Laboratory data

- Rh: Sommerfeld coefficient (experimental) 4.6 mJ/(mol K²)
- NbC0.83 (Fm-3m, B1, disordered): Sommerfeld coefficient (experimental) 2.5 mJ/(mol K²)
- CeRh: Sommerfeld coefficient (experimental) 12 mJ/(mol K²)
- V (normal state, critically selected value): Sommerfeld coefficient (experimental) 9.9 mJ/(mol K²)
- BaFe2As2 (as-grown, fit below 10 K): Sommerfeld coefficient (experimental) 5.1 mJ/(mol K²)
- In (normal state): Sommerfeld coefficient (experimental) 1.6 mJ/(mol K²)
- YNi3.5Al1.5 (polycrystal, Haucke compound, under 2% second phase): Sommerfeld coefficient (experimental) 14 mJ/(mol K²)
- Li2Pt3B (normal state in magnetic field): Sommerfeld coefficient (experimental) 9.6 mJ/(mol K²)
- Mg: Sommerfeld coefficient (experimental) 1.4 mJ/(mol K²)
- LaAg: Sommerfeld coefficient (experimental) 9.9 mJ/(mol K²)
- U2PtC2: Sommerfeld coefficient (experimental) 150 mJ/(mol K²)
- Rh (fcc): Sommerfeld coefficient (experimental) 4.9 mJ/(mol K²)